Calculated properties

Q: What does PET-OMat-S (machine-learned potential) give for TiPtAl [P63/mmc]?
A: The unit cell volume (Z = 2) is 92.86 Å³ and the volume per atom is 15.48 Å³.

Task: estimate the PET-OMAD-S+D3(BJ) (machine-learned potential) result for InGaN2 [P3m1].
Answer: unit cell volume 52.74 Å³ and number of formula units Z 1

Task: estimate the N12 result for Cd3Zn2STe4 [R3m].
Answer: unit cell volume (hexagonal axes) 898.6 Å³ and number of formula units Z 3

Task: estimate the r2SCAN result for Zr3Hf3N8 [Imm2].
Answer: unit cell volume (28 atoms) 375.5 Å³

Q: What does r²SCAN+rVV10 give for NH4K3Na3Tl3Be4InAlF22 [P1]?
A: The unit cell volume (Z = 1) is 540.1 Å³.

Q: What does LDA give for In2SSe2 [Cm]?
A: The unit cell volume is 263.0 Å³ and the number of atoms in the cell is 10.

Task: estimate the HSE03 result for TiNb2Si5Ge [C2].
Answer: unit cell volume (18 atoms) 261.9 Å³ and volume per atom 14.55 Å³

Task: estimate the r²SCAN+U+rVV10 result for NaCu2MnTc4O12 [Immm].
Answer: unit cell volume 416.8 Å³, number of formula units Z 2 and volume per atom 10.42 Å³

Task: estimate the LDA result for Nb2VS3 [R32].
Answer: unit cell volume (hexagonal axes) 255.8 Å³ and number of formula units Z 3

Task: estimate the PBE+D3(BJ) result for Al4C2Sn [R3m].
Answer: unit cell volume (hexagonal axes) 318.3 Å³, number of formula units Z 3 and volume per atom 15.16 Å³

Task: estimate the PBEsol result for Sr2NiGe2 [C2/m].
Answer: unit cell volume (20 atoms) 467.6 Å³ and volume per atom 23.38 Å³

Task: estimate the PBEsol result for HfNi2Si2 [Fmmm].
Answer: unit cell volume 264.5 Å³, number of atoms in the cell 20 and volume per atom 13.22 Å³

Q: What does PBEsol give for La2CoSnO6 [P4/mmm]?
A: The unit cell volume (Z = 1) is 122.9 Å³ and the volume per atom is 12.29 Å³.

Task: estimate the r2SCAN result for MnScN2 [I41/amd].
Answer: unit cell volume 338.6 Å³ and number of atoms in the cell 32

Task: estimate the r2SCAN result for WGeSi [I4mm].
Answer: unit cell volume 85.32 Å³ and number of atoms in the cell 6

Q: What does r2SCAN give for Mg2Cu3Sb [P-3m1]?
A: The unit cell volume is 97.28 Å³ and the number of formula units Z is 1.

Task: estimate the r2SCAN result for Si3O4 [P-1].
Answer: unit cell volume 684.2 Å³, number of atoms in the cell 42 and volume per atom 16.29 Å³

Q: What does r2SCAN give for Eu2Sc2Sn2O [I4/mmm]?
A: The unit cell volume (Z = 2) is 338.2 Å³.

Task: estimate the PBEsol result for MgGa2Se4 [I-42m].
Answer: unit cell volume 345.7 Å³ and number of formula units Z 2

Q: What does Stillinger-Weber (force field) give for Hg4Se3S [P-43m]?
A: The unit cell volume is 218.8 Å³ and the number of atoms in the cell is 8.

Q: What does HSE06 give for TaOCl2 [C2/m]?
A: The unit cell volume is 368.8 Å³ and the number of formula units Z is 4.

Task: estimate the LDA+U result for ZrSiN2O [P21].
Answer: unit cell volume (10 atoms) 153.1 Å³ and volume per atom 15.31 Å³

Task: estimate the r²SCAN+rVV10 result for AgAuSiSe3 [Cc].
Answer: unit cell volume (Z = 4) 568.1 Å³

Q: What does r2SCAN give for LuCoGa5 [P4/mmm]?
A: The unit cell volume (7 atoms) is 114.3 Å³.